{"formula": "silver gold iodide (AgAuI₂)", "sg": "P4₂/m, tetragonal", "xc": "DFT-HSE06", "net moment [μB/formula unit]": 0.00}
{"formula": "Lu-Ni-Al compound LuNiAl₄", "sg": "Cmcm, orthorhombic", "xc": "DFT-PBE", "net moment [μB/formula unit]": 0.00}
{"formula": "Zr6VNiO2", "sg": "Amm2", "xc": "DFT-PBEsol", "net moment [μB/formula unit]": 0.48}
{"formula": "nickel tungsten oxide (NiW₂O₆)", "sg": "P4₂/mnm, tetragonal", "xc": "r2SCAN+U", "net moment [μB/formula unit]": 0.00}